Calculated properties

compound, space group, functional, result
uranium ruthenium silicide (URu₂Si₂), "I4/mmm, no. 139", PBE, volume of the unit cell 164.9 Å³; number of formula units Z 2
Ca-Au-Ga compound Ca₂AuGa, "Amm2, no. 38", PET-OMAD-S (machine-learned potential), volume of the unit cell 200.4 Å³; number of formula units Z 2
Ni-Rh compound Ni₃Rh, "Pm3̄m, no. 221", PET-OMat-S (machine-learned potential), unit cell volume 46.97 Å³; number of formula units Z 1
KZn₄(BO₃)₃, "P2/c, no. 13", LAK, volume of the conventional unit cell 439.3 Å³; number of formula units Z 2
AuCu3-type YbIn₃, -, AM05, conventional cell volume 94.68 Å³; number of atoms in the cell 4
Al₃Te₂Se₂, "C2/m, no. 12", r2SCAN, unit cell volume 331.5 Å³; number of atoms in the cell 14
Cs₂Rb₂(N₃)₃Br, "Pn3̄, no. 201", r2SCAN, unit cell volume 639.5 Å³; number of atoms in the cell 28; volume per atom 22.84 Å³
palladium telluride (Pd₂Te), "P6₃/mmc, no. 194", r2SCAN, cell volume V (Z = 2) 117.1 Å³
RhAgCd4, I4/mmm, MACE-MPA-0 (machine-learned potential), cell volume (12 atoms) 277.8 Å³
magnesium zinc telluride (MgZnTe₂), "Cm, no. 8", PBEsol, unit cell volume 488.3 Å³; number of formula units Z 4
In5AlP6, P-4m2, PBEsol, unit cell volume (Z = 1) 293.7 Å³; volume per atom 24.47 Å³
MgSc2Ru, P4/mmm, MACE-MPA-0 (machine-learned potential), conventional cell volume (Z = 1) 80.07 Å³
sodium barium cobalt hydride (NaBaCoH₆), "F4̄3m, no. 216", r²SCAN-L, volume of the conventional unit cell (36 atoms) 427.9 Å³
gallium aluminum carbide (GaAl₂C), "P6₃/mmc, no. 194", MACE-MPA-0 (machine-learned potential), unit cell volume (Z = 2) 109.4 Å³
Sc-Hf-Ga compound ScHfGa, "P4/nmm, no. 129", PBEsol, conventional cell volume 122.3 Å³; number of formula units Z 2
strontium hafnium sulfide (Sr₂HfS₄), "Pbam, no. 55", SevenNet-l3i5+D3(BJ) (machine-learned potential), unit cell volume 342.3 Å³; number of formula units Z 2
cadmium zinc sulfide (Cd₃ZnS₄), "P4̄3m, no. 215", LDA, volume of the unit cell 178.3 Å³; number of formula units Z 1
scandium titanium nitride (ScTi₄N₆), "C2/m, no. 12", r2SCAN, volume of the unit cell (Z = 2) 229.7 Å³; volume per atom 10.44 Å³
Mg₄SSeTe₂, "R3m, no. 160", LDA, unit-cell volume (hexagonal axes) 681.7 Å³; number of formula units Z 3
silver copper selenide (AgCu₃Se₂), "R3̄m, no. 166", PET-MAD-S 1.6 (machine-learned potential), "unit cell volume (hexagonal axes, Z = 3) 307.4 Å³"
Sc2MgAu3, P-3m1, r2SCAN, volume of the unit cell (Z = 2) 225.1 Å³
Ge₁₁Si, "Cm, no. 8", PBEsol, volume of the conventional unit cell 545.0 Å³; number of atoms in the cell 24
Ba2CdGe2O7, P-421m, r²SCAN+rVV10, cell volume 411.1 Å³; number of formula units Z 2
tin mercury sulfide (Sn₃HgS₄), "P4̄3m, no. 215", LC-ωPBE, conventional cell volume (Z = 1) 249.9 Å³